## tetragonal GaRu2Sc2 (space group #127)
DFT-r2SCAN results
avg. Bader charge (Sc): 1.53 e
avg. Bader charge (Ru): -1.42 e
avg. Bader charge (Ga): -0.22 e